At the MACE-MPA-0 (machine-learned potential) level, In3AsSb2 (No. 164) (ordered, space group P-3m1, 17% unlike pairs) shows an E_rel (reference: P-3m1 ordering, 33% unlike pairs) of 0.022 meV atom⁻¹.